Computed values

formula, symmetry, theory, result
magnesium tin oxide MgSn2O5, Cmcm, r2SCAN meta-GGA, hole effective mass along c 0.72 m0; hole mass along the a-axis 9.6 m0; hole effective mass along [010] 16 m0
MgCaSrSbAs, Cmc21, r2SCAN+rVV10, hole effective mass along c 0.76 m0; hole mass along the a-axis 0.80 m0; hole effective mass along [010] 1.9 m0
C18H10ClN3O3, P-1, r2SCAN+rVV10, effective hole mass 4° away from the [110] direction 1.5 m0; effective hole mass 3° away from the [1−10] direction 1.6 m0
RbDyCdBr6, P-31c, r2SCAN+rVV10, basal-plane hole effective mass 4.9 m0; hole effective mass along c 25 m0
NaPuMoO8Se, I-4, r2SCAN meta-GGA, basal-plane hole effective mass 15 m0
sodium lead neptunium chloride Na2PbNpCl8, P2/m, r2SCAN+rVV10, hole effective mass along [101] 0.34 m0; hole effective mass along [010] 5.0 m0
lead actinium magnesium oxide PbAc2MgO6, P21/c, r2SCAN meta-GGA, hole effective mass along [010] 1.2 m0; effective hole mass 21° away from the [101] direction 1.3 m0; effective hole mass 14° away from the [10−1] direction 2.4 m0
copper palladium fluoride CuPd2F6, C2/c, r2SCAN+rVV10, hole effective mass along [010] 2.7 m0; valence-band hole effective mass at an angle of 9° to c 5.5 m0; m_h* (9° from a*) 21 m0
SnH5C2PO3, Cc, r2SCAN+rVV10, valence-band hole effective mass at an angle of 15° to c 2.3 m0; m_h* (15° from a*) 7.0 m0; hole effective mass along [010] 16 m0
zinc molybdenum nitride Zn3MoN4, Pmn21, r2SCAN meta-GGA, hole effective mass along [010] 1.4 m0; hole effective mass along c 1.7 m0; hole mass along the a-axis 2.0 m0
Cs2Pm2ZrSe6, C2/m, r2SCAN+rVV10, hole effective mass along [010] 0.48 m0; hole mass along the a-axis 0.53 m0; effective mass of holes along c* 17 m0
BiFeCr2O8, C2/m, r2SCAN+U, effective hole mass 21° away from the [101] direction 1.0 m0; hole effective mass along [010] 1.7 m0; effective hole mass 17° away from the [10−1] direction 2.7 m0
C8H12CuN18O6, P-1, r2SCAN+rVV10, effective hole mass 10° away from the [10−1] direction 42 m0
mercury thallium fluoride Hg2TlF, Pmmn, r2SCAN+rVV10, hole effective mass along c 0.38 m0; hole mass along the a-axis 0.51 m0; hole effective mass along [010] 2.4 m0
NaAg5Br6, C2/m, r2SCAN+rVV10, valence-band hole effective mass at an angle of 5° to c 0.83 m0; m_h* (5° from a*) 1.0 m0; hole effective mass along [010] 1.5 m0
C7H5Br2NO2, P-1, r2SCAN+rVV10, effective hole mass along a direction 3° from the a axis 2.1 m0; hole effective mass at 24° from the normal to the ac plane 4.1 m0; effective hole mass 7° away from the [1−1−1] direction 7.5 m0